DFT results

## Cd3Na8S7 in R3
r2SCAN results
cell volume (hexagonal axes): 1312 Å³
number of formula units Z: 3
volume per atom: 24.30 Å³

## VTaN2 in P-6m2
r2SCAN results
cell volume: 38.87 Å³
number of atoms in the cell: 4
volume per atom: 9.717 Å³

## SnAgAc3S7 in P63
HSE06 results
cell volume: 615.8 Å³
number of atoms in the cell: 24

## Y2S3 in P-3m1
SevenNet-0 (machine-learned potential) results
cell volume (5 atoms): 117.5 Å³

## Al2Fe3Si4 in Cmcm
revTPSS results
cell volume (Z = 4): 435.6 Å³
volume per atom: 12.10 Å³

## PoAl2S4 in I4/m
PET-MAD-S 1.6 (machine-learned potential) results
cell volume: 344.2 Å³
number of formula units Z: 2

## ZnCaGeH in P4/nmm
MACE-MPA-0 (machine-learned potential) results
cell volume (Z = 2): 134.4 Å³

## InZn2AgSc4 in R-3m
PBEsol results
cell volume (hexagonal axes): 464.7 Å³
number of formula units Z: 3
volume per atom: 19.36 Å³

## PaON in Pnma
r2SCAN results
cell volume: 157.8 Å³
number of atoms in the cell: 12

## Mn4SrO6 in P-4m2
PBE+U results
cell volume: 134.2 Å³
number of formula units Z: 1

## RbCoBiCl6 in P312
HSE06 results
cell volume (Z = 1): 292.1 Å³

## Hg2Pd2Y3Li in R-3m
PBE results
cell volume (hexagonal axes, Z = 3): 595.1 Å³